TiGe<sub>2</sub>O<sub>6</sub> [C222, #21]; PBEsol; cell volume V 318.5 Å³; number of formula units Z 2
GaAl2Sb3 [Imm2]; PET-OMAD-S (machine-learned potential); cell volume V (Z = 2) 347.1 Å³
La<sub>3</sub>IrAl<sub>3</sub>Sn<sub>2</sub> [P-62m, #189]; r2SCAN; cell volume V (Z = 1) 223.0 Å³
BeZn<sub>2</sub>CdTe<sub>4</sub> [P-42m, #111]; r2SCAN+SOC; cell volume V (8 atoms) 228.5 Å³
LiAg<sub>2</sub> [P-3m1, #164]; PET-OMat-S (machine-learned potential); cell volume V 50.65 Å³; number of formula units Z 1
CoAl<sub>7</sub> [Pmmm, #47]; PBEsol; cell volume V 118.1 Å³; number of formula units Z 1
Ta<sub>4</sub>NbGeB<sub>2</sub> [I4/mcm, #140]; r2SCAN; cell volume V (Z = 4) 454.1 Å³
CdMnSi [P4/nmm, #129]; HSEsol; cell volume V 107.0 Å³; number of formula units Z 2
Cu<sub>2</sub>MgO<sub>4</sub> [Fd-3m, #227]; r2SCAN+U; cell volume V (56 atoms) 571.2 Å³
LaAlO3 [I4/mcm]; PET-MAD-S 1.6 (machine-learned potential); cell volume V (20 atoms) 215.9 Å³
SnReS<sub>2</sub>Te<sub>2</sub> [P-6m2, #187]; PBE+D3(BJ); cell volume V (6 atoms) 136.9 Å³
InSeI [C2/m]; vdW-DF3-opt1 (remark: doubtful: it relaxed to a cell whose proportions differ from the given one's by over 8%); cell volume V 400.5 Å³; number of formula units Z 4
Ti<sub>2</sub>IrBe [Fm-3m, #225]; r2SCAN; cell volume V 226.2 Å³; number of atoms in the cell 16
Tl2Mg12Cd4InAlSe18 [P1]; r2SCAN; cell volume V 2077 Å³; number of atoms in the cell 76
sphalerite (zinc sulfide); HSE06; cell volume V 159.6 Å³; number of formula units Z 4
platinum pernitride [Pa-3, #205]; MACE-MPA-0 (machine-learned potential); cell volume V (12 atoms) 117.5 Å³